{"compound": "Mo₂NiPt", "space_group": "Pmmm, orthorhombic", "method": "TM", "cell volume V [Å³]": 56.14, "number of formula units Z": 1, "volume per atom [Å³]": 14.03}
{"compound": "antifluorite Na₂O", "method": "r2SCAN0", "cell volume V (12 atoms) [Å³]": 162.4}
{"compound": "ordered PbS₀.₇₅Se₀.₂₅", "space_group": "P2/c, monoclinic", "method": "GGA-PBE", "cell volume V [Å³]": 443.5, "number of atoms in the cell": 16, "volume per atom [Å³]": 27.72}
{"compound": "BaMg₃Se₄", "space_group": "P6₃/mmc, hexagonal", "method": "GGA-PBE", "cell volume V [Å³]": 387.4, "number of atoms in the cell": 16}
{"compound": "CoIn₈", "space_group": "P-62m, hexagonal", "method": "r²SCAN", "cell volume V (Z = 1) [Å³]": 211.1, "volume per atom [Å³]": 23.46}
{"compound": "Ga₃RhV₁₂", "space_group": "Pmmm, orthorhombic", "method": "r²SCAN", "cell volume V [Å³]": 215.7, "number of formula units Z": 1, "volume per atom [Å³]": 13.48}
{"compound": "CoMg₂O₃", "space_group": "Immm, orthorhombic", "method": "r²SCAN", "cell volume V (Z = 2) [Å³]": 112.2}
{"compound": "Ta4Co3B2", "space_group": "Cmmm", "method": "GGA-PBE", "cell volume V (18 atoms) [Å³]": 227.5, "volume per atom [Å³]": 12.64}
{"compound": "AlIn₂P₃", "space_group": "Cc, monoclinic", "method": "GGA-PBEsol", "cell volume V [Å³]": 565.3, "number of formula units Z": 4, "volume per atom [Å³]": 23.55}
{"compound": "PtNi6AgAl8", "space_group": "Cmmm", "method": "GGA-PBEsol", "cell volume V [Å³]": 401.1, "number of formula units Z": 2, "volume per atom [Å³]": 12.54}
{"compound": "AlAs₂In₃P₂", "space_group": "R3m, rhombohedral", "method": "GGA-PBE", "cell volume V (hexagonal axes, 24 atoms) [Å³]": 634.3, "volume per atom [Å³]": 26.43}
{"compound": "Ba2Mn3F10", "space_group": "C2/m", "method": "PBE+U", "cell volume V [Å³]": 916.2, "number of formula units Z": 4, "volume per atom [Å³]": 15.27}
{"compound": "Ni₆SbTa", "space_group": "Cmmm, orthorhombic", "method": "HSE", "cell volume V [Å³]": 194.7, "number of formula units Z": 2}
{"compound": "AlGa₃SeTe₃", "space_group": "Cm, monoclinic", "method": "r2SCAN+D3(BJ)", "cell volume V (16 atoms) [Å³]": 462.9}
{"compound": "Ba3Sr4O7", "space_group": "Immm", "method": "r2SCANh", "cell volume V (Z = 2) [Å³]": 528.4}
{"compound": "AsLi₃", "space_group": "Fm-3m, cubic", "method": "r²SCAN", "cell volume V (16 atoms) [Å³]": 230.8}